DFT results

Calculations on orthorhombic CsTmCdTe3 in No. 63 with r²SCAN+rVV10 yield a mean atoms-in-molecules (AIM) charge on Cs of 0.78 e, a mean atoms-in-molecules (AIM) charge on Tm of 1.82 e, a mean atoms-in-molecules (AIM) charge on Cd of 0.48 e and a mean atoms-in-molecules (AIM) charge on Te of -1.03 e. With r²SCAN, we obtain for tetragonal Y3CuGa12 in No. 123 a mean atoms-in-molecules (AIM) charge on Y of 1.50 e, a mean atoms-in-molecules (AIM) charge on Cu of -0.10 e and a mean atoms-in-molecules (AIM) charge on Ga of -0.37 e. With r²SCAN+rVV10, we obtain for triclinic C11H18CdO10 in No. 2 an elastic constant C11 of 28.0 GPa, an elastic constant C12 of 19.3 GPa, an elastic constant C13 of 24.2 GPa, an elastic constant C22 of 38.6 GPa, an elastic constant C23 of 18.6 GPa and an elastic constant C33 of 51.2 GPa. Calculations on tetragonal BaAgAu2Ga in No. 119 with r²SCAN yield a number of electrons in occupied 5p states per Ba atom of 6.0, a mean energy of the filled barium 5p states measured from the Fermi level of -13.66 eV, a number of electrons in occupied 4d states per Ag atom of 9.9, a mean energy of the filled silver 4d states measured from the Fermi level of -4.67 eV, a number of electrons in occupied 5d states per Au atom of 9.7 and a mean energy of the filled gold 5d states measured from the Fermi level of -4.58 eV. With PET-OMAD-S (machine-learned potential), we obtain for monoclinic HfTiWSi6 in No. 3 a B0 of 161 GPa. With r²SCAN, we obtain for a neutral iron-site vacancy (VFe) in cubic FeIr3 in No. 221 (Fe-rich regime) a formation energy E_f of 2.57 eV. Calculations on orthorhombic CaV2O4 in No. 20 with r²SCAN+U yield a net magnetization of 0.00 Bohr magnetons per atom. With r²SCAN+rVV10, we obtain for rhombohedral BaBi2SnS6 in No. 146 (remark: without LO-TO splitting) a top zone-centre optical mode of 316 cm^-1.